Compound, Space group, Theory, Remark, Net moment per formula unit [μB]
Ir5CoSi2Ge, Pm, r2SCAN, another spin order may be lower, 2.21
K8Sb2S9, "P-3m1, no. 164", r2SCAN, -, 0.00
Na2PaSnSe4, "P2/m, no. 10", r2SCAN+rVV10, -, 1.00
Bi4Se3S3, "P2_1/m, no. 11", r2SCAN+rVV10, -, 0.00
MnAu2, Immm, PBEsol, another spin order may be lower, 3.95
Co4PtNi, P-6m2, r2SCAN+rVV10, another spin order may be lower, 8.39
Mn2AlAs, P21, LDA, another spin order may be lower, 3.70
MgHfZr, "I4mm, no. 107", r2SCAN, -, 0.00
TiSnSe3, "Pnma, no. 62", r2SCAN+rVV10, -, 0.00
Bi3Sb, "Pmc2_1, no. 26", r2SCAN, -, 0.00
RbCl3, "Pnma, no. 62", HSE06, -, 0.00
Mg16Cd7Sb2Te23, "P1, no. 1", HSEsol, -, 0.00